DFT results

Calculations on KMgP (P4/nmm, #129) with DFT-HSE06 yield a calculated least direct gap of 2.54 eV, a density of 2.10 g/cm³ and an energy above competing phases of -164 meV/atom.
Calculations on BF4Rb (I-42m, #121) with DFT-HSE06 yield a calculated least direct gap of 9.99 eV.